When the Pd-Ag-Zn compound Pd$_{3}$AgZn (C2/m, #12) is calculated with r2SCAN, the interband ε2 (0.5 eV) is 38, the interband ε2 (0.75 eV) is 26, the interband ε2 (1 eV) is 24, the interband ε2 (1.25 eV) is 24, the interband ε2 (1.5 eV) is 22 and the interband ε2 (2 eV) is 17. When EuOI (europium oxyiodide) (P4/nmm, #129) is calculated with r2SCAN+rVV10, the interband ε2 (3 eV) is 0.44 and the interband ε2 (5 eV) is 2.0. When Bi1 C1 In1 Y4 (Cmcm, #63) is calculated with r2SCAN, the interband ε2 (3 eV) is 12 and the interband ε2 (5 eV) is 8.2. When the Nb-Ga compound Nb$_{5}$Ga$_{13}$ (Cmmm, #65) is calculated with r2SCAN, the interband ε2 (3 eV) is 24 and the interband ε2 (5 eV) is 18. When Nb$_{5}$Si$_{3}$ (pentaniobium trisilicide) (I4/mcm, #140) is calculated with r2SCAN, the interband ε2 (0.5 eV) is 69, the interband ε2 (0.75 eV) is 48, the interband ε2 (1 eV) is 39, the interband ε2 (1.25 eV) is 31, the interband ε2 (1.5 eV) is 25 and the interband ε2 (2 eV) is 20. We ran r2SCAN on the Sc-Mg-Pt compound Sc$_{4}$Mg$_{3}$Pt (P4/mmm, #123) and found that its interband ε2 (0.5 eV) is 66, its interband ε2 (0.75 eV) is 34, its interband ε2 (1 eV) is 24, its interband ε2 (1.25 eV) is 20, its interband ε2 (1.5 eV) is 18 and its interband ε2 (2 eV) is 13. When indium titanium selenide (InTiSe$_{2}$) (R$\bar{3}$m, #166) is calculated with r2SCAN, the interband ε2 (3 eV) is 5.9 and the interband ε2 (5 eV) is 8.7. We ran r2SCAN on BaPd2AgIn4 (R-3m) and found that its interband ε2 (0.5 eV) is 63, its interband ε2 (0.75 eV) is 33, its interband ε2 (1 eV) is 18, its interband ε2 (1.25 eV) is 20, its interband ε2 (1.5 eV) is 17 and its interband ε2 (2 eV) is 12.